Calculated properties

compound  space group  method  result
AuIr<sub>2</sub>Nb<sub>2</sub>  P4/mbm  DFT-r2SCAN  d<sub>NN</sub>(Nb–Ir) 2.63 Å; shortest Au–Au bond length 2.92 Å
C<sub>8</sub>H<sub>7</sub>CoN<sub>3</sub>O<sub>2</sub>S<sub>2</sub>  P-1  r²SCAN+rVV10  d<sub>NN</sub>(C–H) 1.08 Å; d<sub>NN</sub>(C–N) 1.17 Å; d<sub>NN</sub>(C–O) 1.33 Å; d<sub>NN</sub>(O–N) 1.34 Å; d<sub>NN</sub>(C–S) 1.63 Å; d<sub>NN</sub>(Co–N) 1.98 Å
Lu<sub>2</sub>PbSe<sub>4</sub>  Pnma  r²SCAN+rVV10  d<sub>NN</sub>(Lu–Se) 2.76 Å; d<sub>NN</sub>(Pb–Se) 3.05 Å
CuHfF6  Fm-3m  DFT-r2SCAN  d<sub>NN</sub>(Hf–F) 2.00 Å; d<sub>NN</sub>(Cu–F) 2.01 Å
Y2Zn2Ga  C2/m  DFT-r2SCAN  d<sub>NN</sub>(Zn–Ga) 2.53 Å; d<sub>NN</sub>(Y–Zn) 3.01 Å
AlInFeF<sub>6</sub>  C2  r²SCAN+U  d<sub>NN</sub>(Al–F) 1.81 Å; d<sub>NN</sub>(Fe–F) 2.07 Å; d<sub>NN</sub>(In–F) 2.75 Å
Na2Cr2SbS6  C2/m  DFT-r2SCAN  d<sub>NN</sub>(Cr–S) 2.41 Å; d<sub>NN</sub>(Sb–S) 2.60 Å; d<sub>NN</sub>(Na–S) 2.83 Å
Li2HfZrO2N2  P4/mmm  DFT-r2SCAN  d<sub>NN</sub>(Hf–O) 2.10 Å; d<sub>NN</sub>(Li–N) 2.10 Å; d<sub>NN</sub>(Zr–O) 2.10 Å
C<sub>10</sub>H<sub>9</sub>BrO<sub>3</sub>  P2<sub>1</sub>  r²SCAN+rVV10  d<sub>NN</sub>(C–H) 1.08 Å; d<sub>NN</sub>(C–O) 1.20 Å; shortest C–C bond length 1.38 Å; d<sub>NN</sub>(C–Br) 1.90 Å
InNi<sub>5</sub>BaP<sub>2</sub>  P4/mmm  DFT-r2SCAN  d<sub>NN</sub>(Ni–P) 2.18 Å; d<sub>NN</sub>(Ni–In) 2.60 Å; d<sub>NN</sub>(Ba–P) 3.42 Å
SnAgMg<sub>2</sub>  P2<sub>1</sub>/m  DFT-r2SCAN  d<sub>NN</sub>(Mg–Ag) 2.79 Å; d<sub>NN</sub>(Ag–Sn) 2.86 Å; d<sub>NN</sub>(Mg–Sn) 2.93 Å
Au<sub>6</sub>Ti<sub>2</sub>Zr  C2/m  DFT-r2SCAN  shortest Au–Au bond length 2.82 Å; d<sub>NN</sub>(Ti–Au) 2.84 Å; d<sub>NN</sub>(Zr–Au) 2.84 Å
Ti<sub>3</sub>ScC<sub>2</sub>S<sub>2</sub>  P3m1  DFT-r2SCAN  d<sub>NN</sub>(Ti–C) 2.17 Å; d<sub>NN</sub>(Sc–C) 2.28 Å; d<sub>NN</sub>(Ti–S) 2.51 Å
ZnNi<sub>6</sub>Sc<sub>12</sub>  Im-3  DFT-r2SCAN  shortest Ni–Ni bond length 2.33 Å; d<sub>NN</sub>(Sc–Ni) 2.46 Å; d<sub>NN</sub>(Sc–Zn) 3.13 Å
Sc<sub>6</sub>CSe<sub>5</sub>  C2/m  DFT-r2SCAN  d<sub>NN</sub>(Sc–C) 2.32 Å; d<sub>NN</sub>(Sc–Se) 2.69 Å
NpInO<sub>4</sub>  Cmmm  DFT-r2SCAN  d<sub>NN</sub>(Np–O) 2.05 Å; d<sub>NN</sub>(In–O) 2.12 Å
InCoZr<sub>3</sub>  C2/m  DFT-r2SCAN  shortest Co–Co bond length 2.52 Å; d<sub>NN</sub>(Zr–Co) 2.56 Å; shortest In–In bond length 3.01 Å
La2CuRhO6  P21/m  r²SCAN+U  d<sub>NN</sub>(Cu–O) 1.94 Å; d<sub>NN</sub>(Rh–O) 1.99 Å; d<sub>NN</sub>(La–O) 2.37 Å
P4S6  P21/m  r²SCAN+rVV10  d<sub>NN</sub>(P–S) 1.93 Å
V<sub>2</sub>ZrScO<sub>6</sub>  P1  r²SCAN+U  d<sub>NN</sub>(V–O) 1.99 Å; d<sub>NN</sub>(Sc–O) 2.03 Å; d<sub>NN</sub>(Zr–O) 2.03 Å
Pt<sub>3</sub>Pd<sub>7</sub>  C2/m  DFT-r2SCAN  shortest Pd–Pd bond length 2.76 Å; d<sub>NN</sub>(Pd–Pt) 2.76 Å; shortest Pt–Pt bond length 2.76 Å
K2GdCl5  Pnma  r²SCAN+rVV10  d<sub>NN</sub>(Gd–Cl) 2.69 Å; d<sub>NN</sub>(K–Cl) 3.10 Å
In<sub>5</sub>Te  Cmmm  DFT-r2SCAN  shortest In–In bond length 3.09 Å; d<sub>NN</sub>(In–Te) 3.18 Å
ZnPd<sub>2</sub>Ti  Pmmn  DFT-r2SCAN  d<sub>NN</sub>(Ti–Pd) 2.64 Å; d<sub>NN</sub>(Pd–Zn) 2.67 Å